DFT results

Q: What does DFT-r2SCAN give for BaMg4Ag intermetallic (Pmma)?
A: The net spin moment is 0.0 μ_B/atom.